First-principles data

Q: What does r²SCAN+rVV10, quasi-harmonic to first order, at constant pressure, with the electrons' part, if any give for MgCdZn2Te4 [I-42m]?
A: The C$_P$ (r²SCAN, T = 300 K) is 192.8 J/(mol K).